[r2SCAN] tantalum molybdenum sulfide Ta3MoS6 (space group P6322, no. 182), (0001)-oriented surface, slab: large: hydrogen adsorption energy calculated with the r²SCAN functional = -0.50 eV